DFT results

When Os on Ge(001) is calculated with r2SCAN with HSE06 band edges, the Schottky barrier height for electrons is 0.59 eV and the Schottky barrier height for holes is 0.06 eV. As measured, Os on Ge has a Schottky barrier for electrons of 0.4 eV (300 K, n-type).
We ran r2SCAN with HSE06 band edges on a ZrGe₂/Cd₂SeTe(001) Schottky junction (remark: this method failed a lab check: a barrier's change between two contacts on one III–V crystal; this method failed a lab check: a barrier's change between two nitrides or other such compounds on Si or Ge) and found that its Schottky barrier height for electrons is -0.00573 eV and its Schottky barrier height for holes is 1.10 eV.
When an orthorhombic Mo₂C(010) contact on tetragonal ZnF₂(100) is calculated with r2SCAN+rVV10 with HSE06 band edges (remark: this method failed a lab check: a barrier's change between two metals on one substrate), the Schottky barrier height for electrons is 1.65 eV and the Schottky barrier height for holes is 4.51 eV.
When a monoclinic Pd₅B₂(201) contact on high-temperature hexagonal BaAl₂O₄(0001) is calculated with r2SCAN+rVV10 with HSE06 band edges (remark: this method failed a lab check: a barrier's change between two metals on one substrate), the Schottky barrier height for electrons is 2.49 eV and the Schottky barrier height for holes is 3.14 eV.
When NiSi₂(001) contact to Si(001) with gallium substituted for silicon at the interface (areal density 1.69 × 10¹⁴ cm⁻²) is calculated with HSE06 hybrid DFT (remark: an idealized interface; the same calculation in r2SCAN failed its lab check), the n-type Schottky barrier height is 0.38 eV and the hole Schottky barrier height is 0.77 eV.
We ran r2SCAN with HSE06 band edges on a ScRu/diamond(110) Schottky junction (remark: this method failed its lab check) and found that its Schottky barrier height for electrons is 4.16 eV and its Schottky barrier height for holes is 1.13 eV.
When the amorphous Zn₀.₉Al₀.₁O₁.₀₅/4H-SiC interface is calculated with r2SCAN with hybrid band edges (remark: a learned potential made the glass; this method failed a lab check: barrier for electrons), the conduction band offset (CBO, Zn₀.₉Al₀.₁O₁.₀₅ minus 4H-SiC) is -1.734 eV.
We ran r2SCAN+rVV10 with HSE06 band edges on La(111) on a rock salt-structured CaO(110) substrate and found that its Schottky barrier height for electrons is 1.13 eV.
We ran r2SCAN+rVV10 with HSE06 band edges on a hexagonal Zr(101̄1) contact on cubic InP(110) (remark: this method failed a lab check: a barrier's change between two metals on one substrate) and found that its Schottky barrier height for electrons is 0.45 eV and its Schottky barrier height for holes is 0.93 eV.
We ran r2SCAN+rVV10 with HSE06 band edges on monolayer SnS on In(101) (remark: this method failed a lab check: a barrier's change between two contacts, against spectra) and found that its Schottky barrier height for electrons is 0.725 eV and its Schottky barrier height for holes is 1.413 eV.
We ran r2SCAN with HSE06 band edges on Pt3Pb on 4H-SiC(000-1) (remark: this method failed its lab check) and found that its Schottky barrier height for electrons is 0.86 eV and its Schottky barrier height for holes is 2.28 eV.
We ran r2SCAN+rVV10 with HSE06 band edges on a monoclinic Ni₃Sn₄(100) contact on hexagonal BeO(101̄0) (remark: this method failed a lab check: a barrier's change between two metals on one substrate) and found that its Schottky barrier height for electrons is 4.84 eV and its Schottky barrier height for holes is 4.75 eV.